DFT results

[B1WC] AlPS2Se2 in P1: unit cell volume = 141.9 Å³, number of formula units Z = 1